C10H10Br6CuN2 (P-1, No. 2) by r2SCAN+rVV10 -> E_form -0.12 eV atom⁻¹
Pt2CuIn (Pmmm) by SCAN+rVV10 -> E_form -0.40 eV atom⁻¹
NaSbTe2 (R3m) by r2SCAN -> E_form -0.52 eV atom⁻¹
palladium nickel germanide PdNiGe (P4/nmm, No. 129) by AM05 -> E_form -0.52 eV atom⁻¹